Cu₄V₆WTcO₂₄ [P2₁/c] by r²SCAN+U+rVV10 -> calculated band gap 0.93 eV
HfSnTe₄ [I4̄] by DFT (PBEsol) (remark: doubtful: the gap is so narrow that the bands may be crossed or inverted) -> calculated band gap 0.11 eV
α-NaFeO2-type SrHfN₂ by hybrid DFT (HSE06) -> calculated band gap 1.19 eV
TlZnRuF6 [Imma] by hybrid DFT (HSE06) -> calculated band gap 2.59 eV
MgC₂S₂O₆F₆ [R3̄] by GW (G0W0@r²SCAN) -> calculated band gap 11.28 eV
IrF₄ [P2₁2₁2₁] by DFT (r2SCAN) -> calculated band gap 0.63 eV
ordered Hf₀.₅Ti₁.₅N [P3̄m1] by hybrid DFT (HSE06) -> calculated band gap 0.00 eV
C₂₂H₁₈CuLu₂N₂O₁₈ [P1̄] by hybrid DFT (HSE06) -> calculated band gap 4.12 eV
BaPdRhCd [Pmn21] by hybrid DFT (HSE06) -> calculated band gap 0.00 eV
La₃AlC [Pm3̄m], constrained to the La₃AlO lattice by hybrid DFT (HSE06) -> calculated band gap 0.00 eV
CaIrGaSn [Cmc2₁], external pressure of 2 GPa by hybrid DFT (HSE06) -> calculated band gap 0.00 eV
Cu₂GaAlS₄ [I4̄] by RS-DDH -> calculated band gap 2.62 eV
Bi₈SiF₆ [I4mm] by hybrid DFT (HSE06) -> calculated band gap 0.29 eV
LaAgAl₆ [P4/mmm], constrained to the SrAgAl₆ lattice by DFT (r2SCAN) -> calculated band gap 0.00 eV
Ra2PoBr2 [P-3m1] by r²SCAN+rVV10 -> calculated band gap 2.82 eV
Tl3Cu2Br4Cl2 [I4/mmm] by hybrid DFT (HSE06) -> calculated band gap 0.00 eV